As measured, EuSe (Fm-3m, 8 atoms per cell) is found to have a unit cell volume of 238 Å³.
Na3K(AlSiO4)4 (nepheline, P63, Z = 2) was studied experimentally, and its unit cell volume equals 730 Å³.